With r2SCAN+rVV10, we obtain for the barium yttrium indium telluride Ba₂YInTe₅ in #36 (remark: without LO-TO splitting) a highest-frequency Γ mode without LO–TO splitting of 201 cm^-1.

Calculations on Ga1 La1 Se1 Te1 in #6 (2 + 2 superlattice) with r²SCAN yield a heat of formation of -1.39 eV/atom.

With rVV10, we obtain for SnF4 in C2/c (at 3 GPa) an electron effective mass m* of 0.45 m_0.

With r²SCAN, we obtain for O13 P2 Sn8 in #12 a stiffness matrix element C44 of 23.0 GPa, a stiffness matrix element C55 of 35.1 GPa, a stiffness matrix element C66 of 29.7 GPa, a stiffness matrix element C15 of -0.3 GPa, a stiffness matrix element C25 of -0.9 GPa and a stiffness matrix element C35 of -12.1 GPa.

With r2SCAN with HSE06 band edges, we obtain for a V(Ga) center in yttrium gallium garnet (Y₃Ga₅O₁₂) (site 24d at 0.38 0 0.25) a zero-phonon line (ZPL) for electron capture at q = -2 of 2.65 eV, a relaxation energy for electron capture in charge state -2 of 1.21 eV, a mean phonon energy Eph for capture of an electron by the -2 charge state of 50 meV, a lower limit of the Huang-Rhys parameter for electron capture at q = -2 of 24.2, a classical CC-diagram barrier to nonradiative electron trapping by a defect of charge -2 of 0.43 eV and an emission maximum assuming radiative electron capture by a center of charge -2 of 1.44 eV.

With r2SCAN with HSE06 band edges, we obtain for a Sn(In) center in yttrium indium oxide Y₃InO₆ in #148 (site 3a at 0 0 0, in the growth that favours it most) a defect formation energy of the +1 charge state for EF at the valence band edge of -3.14 eV and a defect formation energy of the -1 charge state for EF at the valence band edge of 6.26 eV.

With r2SCAN+rVV10, we obtain for the tungsten molybdenum selenide WMo₂Se₆ in #156 an E_above_hull of 9 meV/atom, a cohesive energy of 4.77 eV/atom, a D_calc of 7.37 g cm⁻³ and a formation energy with SOC of -0.689 eV/atom.

Calculations on C₂₆H₁₂F₆P₂S₄ in #2 with r2SCAN+D3(BJ) yield a directionally averaged hole effective mass (harmonic mean) of 3.156 m_0, a Hill shear modulus of 4.62 GPa, a VRH Young's modulus of 12.27 GPa and a νH of 0.327.

With r2SCAN+rVV10, we obtain for the strontium yttrium telluride Sr₂Y₃Te₆ in #12 a volume-normalized absorption cross section of a small nanosphere in water (400–700 nm) of 4.8 μm²/μm³ and a volume-normalized absorption cross section of a small nanosphere in water (700–1350 nm) of 1.9 μm²/μm³.

Calculations on K1 O12 Sb3 Zn4 in #146 with r²SCAN yield a maximum thickness-shear electromechanical coupling coefficient k² of 2.7 %, a largest effective transverse piezoelectric coefficient of a clamped film of 0.64 C/m2 and a maximum harvesting FOM (e31,f)²/(ε_0ε_r) of 5.2 GPa.

Calculations on SrAlGaS2Se2 in Ama2 with r2SCAN+D4 yield an electron effective mass m* of 0.53 m_0.

With SCAN, we obtain for TiNbRu3Al in Amm2 a theoretical band gap of 0.00 eV.